First-principles data

Calculations on the (001) surface of Ca4Nd2Pb2CO (P4/mmm) with r2SCAN yield an electron work function of 2.11 eV.
With r2SCAN, we obtain for BaPdAu11 (C2/m) a smallest gold–gold separation d_min of 2.73 angstrom, a closest Pd–Au contact distance of 2.79 angstrom and a closest Ba–Au contact distance of 3.32 angstrom.
With r2SCAN+rVV10, we obtain for Rb3AuSe2 (R-3c) a rubidium 4p occupation number per atom of 6.0, a barycentre of the filled part of the Rb 4p band referenced to the valence band edge E_v of -10.75 eV, a gold 5d occupation number per atom of 9.7, a barycentre of the filled part of the Au 5d band referenced to the valence band edge E_v of -3.01 eV, a selenium 4p occupation number per atom of 5.1 and a barycentre of the filled part of the Se 4p band referenced to the valence band edge E_v of -1.07 eV.
Calculations on body-centered cubic niobium metal with SCAN yield a magnetic moment of 0.00 μB/atom.
Calculations on n-type carriers in monoclinic In4SiS4 (Cc, monoclinic) with HSE06+SOC yield a (S²σ/τ)_max at T = 300 K of 14 ×10¹⁰ W/(m K² s), a (S²σ/τ)_max at T = 600 K of 26 ×10¹⁰ W/(m K² s) and a (S²σ/τ)_max at T = 900 K of 32 ×10¹⁰ W/(m K² s).
With r2SCAN, we obtain for YLu5WO12 (P1) a lattice constant a of 6.322 angstrom, a lattice parameter b of 6.344 angstrom, a c lattice constant of 6.358 angstrom, a density of 9.081 g/cm^3 and a mean nearest-neighbour distance of 2.069 angstrom.
With r2SCAN, we obtain for a La2Ni3/GaAs(110) Schottky junction an interface energy of -1.62 J/m².
Calculations on orthorhombic IrIn3F (iridium indium fluoride) (Cmmm, orthorhombic) with r2SCAN+rVV10 yield a N(E_F) with SOC of 0.30 per eV per atom.
Calculations on RbSeO2F (P21/m) with HSE06 (remark: doubtful) yield a m_e* of 1.15 mₑ.
With r2SCAN, we obtain for triclinic LaMg2GaO5 (lanthanum magnesium gallium oxide) (P-1, triclinic) a calculated band gap of 3.74 eV.
With r2SCAN, we obtain for Gd3PdAl3Ge2 (P-62m) a principal EFG component V_zz at the Gd site of -2.81 ×10²¹ V/m², a quadrupole asymmetry parameter for gadolinium of 0.02, an absolute value of the nuclear quadrupole coupling constant of gadolinium of 86.4 MHz, a max. NQR freq. (Gd) of 43.2 MHz, a principal EFG component V_zz at the Pd site of 0.16 ×10²¹ V/m² and a quadrupole asymmetry parameter for palladium of 0.67.
Calculations on monoclinic Zn-Ga compound Zn7Ga3 (C2/m, monoclinic) with r2SCAN yield a smallest zinc–zinc separation d_min of 2.48 angstrom and a closest Zn–Ga contact distance of 2.49 angstrom.
With PET-OMAD-S (machine-learned potential), we obtain for Sc2Ga3AlN6 (Cmmm) an incompressibility of 214 GPa.
Calculations on interstitial Ti in zinc-blende InP (F-43m) with r2SCAN+rVV10 with HSE06 band edges (remark: further charges may be stable) yield a FWHM at 300 K of the luminescence from electron capture by a centre of charge +3 of 0.24 eV.
Calculations on RbMgCrBr6 (P312) with PET-OMat-S (machine-learned potential) yield a formation enthalpy of -1.39 eV per atom.
With r2SCAN, we obtain for tetragonal Sr-Pt-Zn-Sn compound Sr2PtZn3Sn4 (P-4m2, tetragonal) a wavelength of the dip in reflectivity of 670 nm and a dip reflectivity R_dip of 46 %.